DFT results

Compound; Method; Remark; Result
CdS0.9375Te0.0625/Hg0.3125Zn0.6875Se, coherently strained to (001)-oriented InP; HSE06 + spin-orbit coupling; -; "conduction-band edge of the second layer above that of the first layer -0.100 eV; valence-band edge of the first layer above that of the second layer -0.478 eV; calculated E_g(first layer) 1.790 eV; calculated E_g(second layer) 1.212 eV"
In0.4375Al0.5625Sb/In0.5625Al0.4375As0.3125Sb0.6875, coherently strained to (001)-oriented In0.4375Al0.5625Sb; HSE06 + spin-orbit coupling; -; "conduction-band edge of the second layer above that of the first layer -0.461 eV; valence-band edge of the first layer above that of the second layer -0.011 eV; calculated E_g(first layer) 1.117 eV; calculated E_g(second layer) 0.645 eV"
In0.9375Ga0.0625As/GaSb, coherently strained to (001)-oriented In0.875Al0.125As; HSE06 + spin-orbit coupling; -; "conduction-band edge of the second layer above that of the first layer 0.964 eV; valence-band edge of the first layer above that of the second layer -0.632 eV; calculated E_g(first layer) 0.322 eV; calculated E_g(second layer) 0.655 eV"
SrHf0.75Sn0.25O3/PbHfO3, coherently strained to (001)-oriented PbHfO3; a dielectric-dependent hybrid + spin-orbit coupling; this method failed a lab check: barrier for electrons; conduction-band edge of the second layer above that of the first layer -1.746 eV
Al0.125Ga0.875As0.3125Sb0.6875/In0.5Al0.3125Ga0.1875As0.875Sb0.125, coherently strained to (110)-oriented InP; HSE06 + spin-orbit coupling; -; "conduction-band edge of the second layer above that of the first layer -0.399 eV; valence-band edge of the first layer above that of the second layer 0.519 eV; calculated E_g(first layer) 0.806 eV; calculated E_g(second layer) 0.926 eV"
Al0.0625Ga0.9375As0.875P0.125/GaAs on GaAs(001); HSE06 + spin-orbit coupling; -; "conduction-band edge of the second layer above that of the first layer -0.082 eV; valence-band edge of the first layer above that of the second layer -0.071 eV; calculated E_g(first layer) 1.456 eV; calculated E_g(second layer) 1.304 eV"
K0.5Na0.5TaO3/CaHfO3 on SrTiO3(001); a dielectric-dependent hybrid + spin-orbit coupling; this method failed a lab check: barrier for electrons; conduction-band edge of the second layer above that of the first layer 2.653 eV
PbZr0.5Sn0.5O3/Ca0.5Pb0.5Zr0.5Hf0.5O3, coherently strained to (001)-oriented Ba0.5Ca0.5Zr0.75Ti0.25O3; a dielectric-dependent hybrid + spin-orbit coupling; this method failed a lab check: barrier for electrons; conduction-band edge of the second layer above that of the first layer 1.735 eV
Hg0.25Cd0.75S/Hg0.5Cd0.5S, coherently strained to (001)-oriented InP; HSE06 + spin-orbit coupling; -; "conduction-band edge of the second layer above that of the first layer -0.270 eV; valence-band edge of the first layer above that of the second layer -0.171 eV; calculated E_g(first layer) 1.60 eV; calculated E_g(second layer) 1.16 eV"
Zn0.875Cd0.125Se/ZnSe0.6875Te0.3125, coherently strained to (001)-oriented Zn0.875Cd0.125Se; HSE06 + spin-orbit coupling; -; "conduction-band edge of the second layer above that of the first layer 0.229 eV; valence-band edge of the first layer above that of the second layer -0.516 eV; calculated E_g(first layer) 2.14 eV; calculated E_g(second layer) 1.85 eV"
In0.0625Ga0.9375As/In0.3125Ga0.6875As0.9375P0.0625, coherently strained to (001)-oriented In0.3125Ga0.6875As0.9375P0.0625; HSE06 + spin-orbit coupling; -; "conduction-band edge of the second layer above that of the first layer -0.141 eV; valence-band edge of the first layer above that of the second layer 0.0695 eV; calculated E_g(first layer) 0.938 eV; calculated E_g(second layer) 0.867 eV"
β-Al0.75Ga1.25O3/β-Ga2O3, coherently strained to (010)-oriented β-Al0.75Ga1.25O3; a dielectric-dependent hybrid + spin-orbit coupling; -; "conduction-band edge of the second layer above that of the first layer -0.800 eV; calculated E_g(first layer) 5.97 eV; calculated E_g(second layer) 5.20 eV"
GaAs0.6875P0.3125/Ge0.9375Sn0.0625, coherently strained to (110)-oriented GaAs; HSE06 + spin-orbit coupling; this method failed a lab check: barrier for electrons; conduction-band edge of the second layer above that of the first layer -0.209 eV
AlAs0.0625Sb0.9375/In0.75Al0.25As on AlSb(001); HSE06 + spin-orbit coupling; -; "conduction-band edge of the second layer above that of the first layer -1.10 eV; valence-band edge of the first layer above that of the second layer 0.152 eV; calculated E_g(first layer) 1.47 eV; calculated E_g(second layer) 0.524 eV"
Si/Si0.84375Ge0.15625 on Si0.75Ge0.25(001); HSE06 + spin-orbit coupling; -; "conduction-band edge of the second layer above that of the first layer 0.127 eV; valence-band edge of the first layer above that of the second layer -0.078 eV; calculated E_g(first layer) 0.961 eV; calculated E_g(second layer) 1.009 eV"
In0.1875Ga0.8125As0.75P0.25/AlAs, coherently strained to (001)-oriented In0.5Al0.5P; HSE06 + spin-orbit coupling; -; "conduction-band edge of the second layer above that of the first layer 0.193 eV; valence-band edge of the first layer above that of the second layer 0.491 eV; calculated E_g(first layer) 1.295 eV; calculated E_g(second layer) 1.979 eV"